First-principles data

Crystal	Symmetry	Functional	Result
CdZr2N	P63/mmc, hexagonal	r2SCAN	cell volume V (Z = 2) 140.4 Å³
CuPtTe3	R3m	optB86b-vdW	cell volume V (hexagonal axes) 375.8 Å³; number of atoms in the cell 15